Within DFT (r2SCAN), rhombohedral MgPbO₃ [R3̄, no. 148] is found to have a magnetic moment per formula unit of 0.00 μB.